MoWMn2Co4P4 (Pm) | GGA-PBEsol (remark: another spin order may be lower) | total magnetic moment: 6.29 μB per formula unit
FeScBa2O6 (Fm-3m, no. 225) | GGA-PBEsol (remark: other calculations of this phase find no net moment) | total magnetic moment: 3.00 μB per formula unit
CrS (P6_3/mmc, no. 194) | r2SCAN+rVV10 (remark: not the ground state) | total magnetic moment: 3.97 μB per formula unit
Bi2Ca2Sr (P-3m1, no. 164) | GGA-PBEsol | total magnetic moment: 0.00 μB per formula unit
MgCuN (P6_3/mmc, no. 194) | HSE | total magnetic moment: 0.00 μB per formula unit
NiCu2Se4 (P-1, no. 2) | r²SCAN | total magnetic moment: 0.59 μB per formula unit
Mo4GaS8 (R3m, no. 160) | GGA-PBE | total magnetic moment: 1.00 μB per formula unit
TiScAs2 (R-3m, no. 166) | r²SCAN | total magnetic moment: 0.42 μB per formula unit
CoSr2SbO6 (P-1, no. 2) | r2SCAN+U | total magnetic moment: 0.00 μB per formula unit
L10 PtV | r2SCAN+rVV10 | total magnetic moment: 0.00 μB per formula unit
SnMgY (P-62m, no. 189) | r²SCAN | total magnetic moment: 0.85 μB per formula unit
SnVS2Se2 (Pm, no. 6) | rev-vdW-DF2 (remark: another spin order may be lower) | total magnetic moment: 0.61 μB per formula unit
RuCoBa2O6 (C2/m, no. 12) | r²SCAN | total magnetic moment: 0.00 μB per formula unit
MnCoF4 (Cmmm) | GGA-PBE (remark: other calculations of this phase find no net moment) | total magnetic moment: 2.00 μB per formula unit
HgMn3Te4 (P1, no. 1) | mTASK | total magnetic moment: 0.00 μB per formula unit
Sn2VTaS6TeSe (P3m1, no. 156) | LDA (remark: another spin order may be lower) | total magnetic moment: 1.08 μB per formula unit